First-principles data

Formula & Space group & Method & CIE L* & Colour parameter a* & CIELAB b* (+ yellow, − blue) & Chroma C* \\
\hline
orthorhombic LaPdZnAl2 & Imm2 & r2SCAN & 79 & 3 & 2 & 4 \\